Simulation summary

- rhombohedral O12 P3 Sb1 Ti1 (R3c, rhombohedral): r2SCAN meta-GGA cell volume (hexagonal axes, 102 atoms) 1385 Å³
- cubic Pt1 Ru4 Ti1 (F-43m, cubic): DFT (PBEsol) cell volume (Z = 4) 352.7 Å³
- rhombohedral magnesium scandium selenide (MgSc2Se4) (R-3m, rhombohedral): rVV10 unit cell volume (hexagonal axes) 587.6 Å³, number of atoms in the cell 21
- ZrAu (P4/mmm): PBEsol+SOC unit cell volume 37.75 Å³, number of formula units Z 1
- InGa3As2Sb2 (Amm2): SG4 conventional cell volume 429.7 Å³, number of formula units Z 2
- NiAs-type scandium monotelluride: PW91 volume of the unit cell 103.2 Å³, number of atoms in the cell 4, volume per atom 25.79 Å³
- RbK3Se2 (P6/mmm): PET-OMAD-S (machine-learned potential) volume of the conventional unit cell (6 atoms) 236.0 Å³
- trigonal Ge1 O4 Si1 (P-3m1, trigonal): DFT (PBE) unit-cell volume 230.8 Å³, number of formula units Z 2
- NaLaZr2O6 (Amm2): DFT (PBEsol) unit cell volume (Z = 2) 275.9 Å³
- trigonal In1 S3 Si1 (P-31m, trigonal): r2SCAN meta-GGA conventional cell volume 229.9 Å³, number of formula units Z 2, volume per atom 22.99 Å³
- Rh2Ni (Immm): vdW-DF-cx unit cell volume (6 atoms) 76.19 Å³
- tetragonal Co2 Hf1 Si2 (I4/mmm, tetragonal): DFT (PBE) volume of the conventional unit cell 134.6 Å³, number of atoms in the cell 10
- monoclinic Cs2 Pb1 Tl2 (C2/c, monoclinic): r2SCAN meta-GGA conventional cell volume 916.8 Å³, number of formula units Z 4
- monoclinic Mo1 P3 Sb1 W1 (Cm, monoclinic): DFT (PBEsol) unit cell volume 192.5 Å³, number of atoms in the cell 12, volume per atom 16.04 Å³
- hexagonal diamond elemental tin: r2SCAN meta-GGA unit cell volume (4 atoms) 141.4 Å³
- strontiofluorite (strontium difluoride): DFT (PBEsol) unit cell volume (Z = 4) 190.8 Å³, volume per atom 15.90 Å³
- monoclinic As1 S3 Sc6 (C2/m, monoclinic): r2SCAN meta-GGA unit-cell volume 409.8 Å³, number of atoms in the cell 20, volume per atom 20.49 Å³
- wurtzite SiGe (P63mc): PET-MAD-S 1.6 (machine-learned potential) unit cell volume 85.63 Å³, number of atoms in the cell 4
- rhombohedral Au2 Cu1 In4 (R-3m, rhombohedral): BEEF-vdW volume of the unit cell (hexagonal axes, 21 atoms) 502.3 Å³
- GaAlAs2 (Pmc21): rSCAN (remark: doubtful: the cell isn't fully relaxed) volume of the unit cell (8 atoms) 182.8 Å³
- NiPdSn8 (C222): vdW-DF-cx unit cell volume 474.0 Å³, number of atoms in the cell 20, volume per atom 23.70 Å³
- orthorhombic Cd2 Mg2 S3 Se1 (Pmm2, orthorhombic): optPBE-vdW volume of the conventional unit cell 204.3 Å³, number of formula units Z 1
- monoclinic Cu1 Hg1 In1 K2 S4 (C2/c, monoclinic): r2SCAN meta-GGA volume of the unit cell (36 atoms) 919.8 Å³, volume per atom 25.55 Å³
- cubic O3 S1 Zn4 (P-43m, cubic): PET-OMAD-S (machine-learned potential) unit cell volume (8 atoms) 107.0 Å³
- SnAsS3 (C2/m): DFT-LDA conventional cell volume 445.6 Å³, number of formula units Z 4
- triclinic C15 Ge1 Hf8 N32 (P1, triclinic): r²SCANh conventional cell volume (56 atoms) 915.0 Å³
- tetragonal elemental bromine (Br) (I4/mmm, tetragonal): r²SCAN+D3(BJ) cell volume 57.19 Å³, number of atoms in the cell 2, volume per atom 28.60 Å³
- rhombohedral Mo4 S3 (R-3m, rhombohedral): DFT-LDA volume of the conventional unit cell (hexagonal axes, Z = 3) 316.6 Å³, volume per atom 15.07 Å³
- L12 trinickel silicide: r2SCAN meta-GGA volume of the conventional unit cell 41.52 Å³, number of atoms in the cell 4
- TiSi2C3 (P63mc): DFT-LDA unit cell volume (Z = 2) 132.7 Å³, volume per atom 11.06 Å³
- rhombohedral chromium germanium tritelluride (CrGeTe3) (R-3, rhombohedral): r²SCAN+rVV10 volume of the conventional unit cell (hexagonal axes) 849.3 Å³, number of atoms in the cell 30
- monoclinic Ba2 F7 Mn1 (Cc, monoclinic): r²SCAN+U unit cell volume (40 atoms) 620.4 Å³